Calculated properties

[DFT-r2SCAN] WMg2CaO6 (R3, no. 146): E_coh (SOC) = 5.84 eV/atom